Calculated properties

La4S2Br3 (P-3m1); r2SCAN+rVV10; E_hull: 18 meV per atom; E_coh: 5.21 eV atom⁻¹; density of states at the Fermi energy: 0.52 per eV per atom; bare linear specific-heat coefficient γ_b: 11.07 mJ/(mol K²); ρ: 5.51 g/cm^3
Co₉Te₁₆ (P2/m); r2SCAN; E_hull: 17 meV per atom; E_coh: 3.30 eV atom⁻¹; density of states at the Fermi energy: 0.38 per eV per atom; bare linear specific-heat coefficient γ_b: 22.5 mJ/(mol K²); ρ: 7.65 g/cm^3; heat of formation with spin-orbit effects included: -0.142 eV atom⁻¹